Crystal	Symmetry	Theory	Lowest zone-center optical phonon frequency (negative if imaginary) [cm-1]
RhPt2Sn2	P-3m1	SevenNet-l3i5 (machine-learned potential)	45.56